Q: What does r²SCAN+rVV10 give for Ce<sub>3</sub>SbTe<sub>2</sub> [P-3m1]?
A: The unit-cell volume (6 atoms) is 198.7 Å³ and the volume per atom is 33.11 Å³.

Q: What does LDA give for La3Si2 [P4/mbm]?
A: The unit cell volume (Z = 2) is 261.6 Å³ and the volume per atom is 26.16 Å³.

Q: What does LDA give for lanthanum copper silicide (LaCuSi<sub>3</sub>) [I4mm]?
A: The volume of the conventional unit cell (10 atoms) is 168.8 Å³.

Q: What does PBEsol give for SnSiGe<sub>2</sub> [P-4m2]?
A: The conventional cell volume (4 atoms) is 102.2 Å³.

Task: estimate the PET-OMat-S (machine-learned potential) result for SiAl2 [P6222].
Answer: unit-cell volume (Z = 3) 143.8 Å³ and volume per atom 15.97 Å³

Q: What does r²SCAN give for Hf3SnO8 [I-42m]?
A: The volume of the unit cell (24 atoms) is 269.3 Å³.

Task: estimate the r²SCAN+rVV10 result for silver cadmium gallium telluride (AgCdGaTe<sub>3</sub>) [Cm].
Answer: volume of the unit cell (12 atoms) 380.9 Å³

Q: What does r²SCAN+rVV10 give for Cu<sub>2</sub>HgSiSe<sub>4</sub> [I-42m]?
A: The unit cell volume (Z = 2) is 355.0 Å³ and the volume per atom is 22.19 Å³.

Q: What does r²SCAN+rVV10 give for BaAu intermetallic [P6<sub>3</sub>/mmc]?
A: The volume of the unit cell is 136.1 Å³, the number of formula units Z is 2 and the volume per atom is 34.02 Å³.

Task: estimate the vdW-DF-C09 result for sodium gallium selenide (NaGaSe<sub>2</sub>) [R-3m].
Answer: unit cell volume (hexagonal axes, Z = 3) 262.5 Å³ and volume per atom 21.87 Å³

Task: estimate the r²SCAN result for zinc vanadium selenide (ZnV<sub>4</sub>Se<sub>8</sub>) [F-43m].
Answer: unit cell volume 1081 Å³ and number of atoms in the cell 52

Task: estimate the PBEsol result for inverse perovskite Sc<sub>3</sub>AlC.
Answer: unit cell volume (Z = 1) 89.18 Å³

Task: estimate the r²SCAN result for YRhGa intermetallic [Pnma].
Answer: unit cell volume 226.2 Å³ and number of formula units Z 4

Task: estimate the r²SCAN result for CuBiOTe [P4/nmm].
Answer: unit cell volume 156.6 Å³ and number of atoms in the cell 8

Task: estimate the r²SCAN+D3 result for BiI<sub>2</sub>Br [Pnma].
Answer: volume of the unit cell (16 atoms) 655.4 Å³

Q: What does r²SCAN give for strontium palladium bismuth antimonide (Sr<sub>3</sub>Pd<sub>6</sub>Bi<sub>2</sub>Sb) [P-3m1]?
A: The unit cell volume is 288.5 Å³ and the number of atoms in the cell is 12.

Task: estimate the HSE06 result for AuCuAsO4 [I-4].
Answer: unit cell volume 189.3 Å³ and number of atoms in the cell 14

Task: estimate the SevenNet-0 (machine-learned potential) result for zirconium nickel copper silicide (ZrNiCuSi<sub>2</sub>) [I-4m2].
Answer: unit cell volume 142.3 Å³, number of formula units Z 2 and volume per atom 14.23 Å³

Task: estimate the r²SCAN+rVV10 result for aluminum gallium telluride (AlGaTe<sub>5</sub>) [Cmc2<sub>1</sub>].
Answer: cell volume V 914.7 Å³ and number of formula units Z 4

Q: What does r²SCAN give for titanium tantalum niobium boride (TiTa<sub>2</sub>NbB<sub>4</sub>) [Pmm2]?
A: The unit cell volume is 88.72 Å³ and the number of atoms in the cell is 8.

Task: estimate the PBEsol+D3(BJ) result for cesium strontium fluoride (Cs<sub>2</sub>SrF<sub>4</sub>) [I4/mmm].
Answer: conventional cell volume 308.1 Å³ and number of formula units Z 2

Task: estimate the PET-OMAD-S+D3(BJ) (machine-learned potential) result for yttrium indium nitride (YInN<sub>2</sub>) [R-3m].
Answer: unit cell volume (hexagonal axes, Z = 3) 156.5 Å³ and volume per atom 13.04 Å³

Task: estimate the r²SCAN result for Co2Si [P-62m].
Answer: unit-cell volume 99.53 Å³ and number of atoms in the cell 9

Q: What does PET-OMat-S (machine-learned potential) give for SrY<sub>3</sub>Mg<sub>4</sub> intermetallic [P4/mmm]?
A: The conventional cell volume (Z = 1) is 234.2 Å³ and the volume per atom is 29.28 Å³.

Task: estimate the r²SCAN+D4 result for Dy<sub>2</sub>ScAlTeSe<sub>5</sub> [Cm].
Answer: volume of the conventional unit cell 473.2 Å³ and number of formula units Z 2

Task: estimate the PET-MAD-S 1.6 (machine-learned potential) result for lead cadmium sulfide (PbCdS<sub>2</sub>) [R-3m].
Answer: unit cell volume (hexagonal axes, Z = 3) 279.2 Å³ and volume per atom 23.27 Å³

Task: estimate the PBE+D3(BJ) result for ZrSnS3Se [P3m1].
Answer: unit cell volume (Z = 1) 137.4 Å³

Q: What does r²SCAN give for Zn4SSe2Te [R3m]?
A: The cell volume (hexagonal axes) is 462.2 Å³ and the number of formula units Z is 3.

Task: estimate the r²SCAN+rVV10 result for CsNiBr3 [P63/mmc].
Answer: cell volume 571.8 Å³ and number of atoms in the cell 20

Task: estimate the PBEsol result for cadmium zinc sulfide (CdZn<sub>3</sub>S<sub>4</sub>) [P3m1].
Answer: volume of the conventional unit cell 164.0 Å³, number of formula units Z 1 and volume per atom 20.49 Å³

Q: What does HISS give for CoCu<sub>2</sub>Al<sub>4</sub> intermetallic [C2/m]?
A: The unit-cell volume (Z = 2) is 186.9 Å³.

Q: What does r²SCAN give for Ti6Ga3C2 [P63/mcm]?
A: The unit-cell volume is 323.8 Å³, the number of atoms in the cell is 22 and the volume per atom is 14.72 Å³.